When Y$_{4}$Ga$_{5}$Ge$_{2}$ [P2/m, No. 10] is calculated with DFT (r2SCAN), the elastic tensor component C$_{44}$ is 65.6 GPa, the elastic tensor component C$_{55}$ is 24.1 GPa, the elastic tensor component C$_{66}$ is 62.4 GPa, the elastic tensor component C$_{15}$ is -8.5 GPa, the elastic tensor component C$_{25}$ is 5.3 GPa and the elastic tensor component C$_{35}$ is 1.9 GPa.